First-principles data

Crystal & Symmetry & Method & Result \\
\hline
MnCl4 & P2/c & r2SCAN+rVV10 & volume of the conventional unit cell (10 atoms) 226.9 Å³ \\
Al$_3$B$_3$N$_4$As$_2$ & P3m1, trigonal & PBE+D3(BJ) & volume of the conventional unit cell (Z = 1) 151.7 Å³ \\